We ran DFT-r2SCAN on Co₂SbTe₃ [Pm] and found that its unit cell volume (Z = 1) is 129.5 Å³.

We ran DFT-HSE06 on Ag₃PO₄ (silver(I) phosphate) [R3c] (remark: doubtful) and found that its volume of the conventional unit cell (hexagonal axes) is 667.4 Å³, its number of atoms in the cell is 48 and its volume per atom is 13.90 Å³.

When Na₃Sr₃GaAs₄ [P6₃mc] is calculated with DFT-r2SCAN, the cell volume V (22 atoms) is 603.5 Å³.

We ran DFT-PBE on PtNiGe₂ [Pmc2₁] and found that its unit cell volume (8 atoms) is 122.3 Å³.

We ran r²SCAN+rVV10 on SeOF [P1] and found that its unit cell volume is 94.86 Å³ and its number of formula units Z is 2.

When MgTi₂O₄ [Cc] is calculated with r²SCAN+U, the conventional cell volume is 295.7 Å³ and the number of formula units Z is 4.

We ran PBE+U on SrCoSi₂O₆ [C2/c] and found that its conventional cell volume is 478.0 Å³, its number of atoms in the cell is 40 and its volume per atom is 11.95 Å³.

We ran DFT-HSE06 on KGaSi₂S₆ [P1] and found that its volume of the unit cell (10 atoms) is 236.5 Å³.

When La₂MnAlO₆ [P4/mmm] is calculated with CHGNet 0.3.0 (machine-learned potential), the unit cell volume (Z = 1) is 116.7 Å³.

When LiSrP [R3̄m] is calculated with SOGGA, the conventional cell volume (hexagonal axes, 18 atoms) is 467.3 Å³.

We ran r²SCAN+D3(BJ) on Hf₄ZrS₉Te [P3m1] and found that its unit cell volume (15 atoms) is 347.9 Å³ and its volume per atom is 23.19 Å³.

When Cu₃Co [Fm3̄m] is calculated with DFT-PBE (remark: not the ground state), the unit-cell volume (16 atoms) is 188.9 Å³.

When TaMoC2 [P4/mmm] is calculated with DFT-PBE, the conventional cell volume is 42.94 Å³ and the number of atoms in the cell is 4.

We ran DFT-r2SCAN on ScTaRu₂ [Fm3̄m] and found that its conventional cell volume is 253.4 Å³ and its number of formula units Z is 4.

We ran DFT-PBEsol on PbTi₂HfO₆ [P4/mmm] and found that its cell volume (10 atoms) is 113.2 Å³.

When Zr₃TaOs₃Si₂ [P6̄2m] is calculated with DFT-r2SCAN, the cell volume (Z = 1) is 152.8 Å³ and the volume per atom is 16.98 Å³.

When Ag₂CeYSe₄ [C2/m] is calculated with MACE-MPA-0 (machine-learned potential), the conventional cell volume (Z = 2) is 401.0 Å³.

We ran DFT-r2SCAN on TlTbTe₄ [P4/nbm] and found that its conventional cell volume (12 atoms) is 406.3 Å³.

When CuAl [R3̄m] is calculated with EAM (force field), the conventional cell volume (hexagonal axes) is 77.89 Å³ and the number of formula units Z is 3.

When C11b Ti₂Pd is calculated with DFT-r2SCAN, the unit cell volume is 95.64 Å³ and the number of formula units Z is 2.

We ran DFT-PBEsol on Ti4CdSb [P-6m2] and found that its conventional cell volume (Z = 1) is 104.4 Å³ and its volume per atom is 17.40 Å³.

When SrHfO₃ (strontium hafnium oxide) [R3̄c] is calculated with r²SCAN0, the volume of the conventional unit cell (hexagonal axes, Z = 6) is 406.5 Å³ and the volume per atom is 13.55 Å³.

When BaC₂ (barium acetylide) [C2/m] is calculated with DFT-HSE06, the cell volume V is 279.4 Å³, the number of atoms in the cell is 12 and the volume per atom is 23.28 Å³.

When Ga7P3As2Sb2 [R3m] is calculated with PET-OMat-S (machine-learned potential), the volume of the unit cell (hexagonal axes, Z = 3) is 1016 Å³ and the volume per atom is 24.18 Å³.

We ran DFT-r2SCAN on RuCo₂NiSi₈ [P2/m] and found that its unit-cell volume (12 atoms) is 158.0 Å³.

We ran DFT-r2SCAN on RbMnSe₂ [I4̄m2] and found that its unit-cell volume (Z = 2) is 227.3 Å³.

We ran DFT-HSE06 on AcN (actinium mononitride) [P6₃mc] and found that its unit-cell volume (4 atoms) is 98.84 Å³ and its volume per atom is 24.71 Å³.

When DyNiSb [F4̄3m] is calculated with MACE-MPA-0 (machine-learned potential), the unit cell volume (12 atoms) is 257.6 Å³.

When YCo₂P₂ [P4/nmm] is calculated with PET-OMat-S (machine-learned potential), the volume of the conventional unit cell (10 atoms) is 138.6 Å³ and the volume per atom is 13.86 Å³.

We ran vdW-DF-cx on Sc3CdC [Pm-3m] and found that its unit-cell volume is 92.19 Å³ and its number of atoms in the cell is 5.

When Mn₃Co₄Ni₅ [Pmm2] is calculated with DFT-PBEsol, the unit cell volume is 125.6 Å³ and the number of atoms in the cell is 12.

When CdNSe2S [P-1] is calculated with r²SCAN+D3(BJ), the cell volume V is 200.4 Å³, the number of atoms in the cell is 10 and the volume per atom is 20.04 Å³.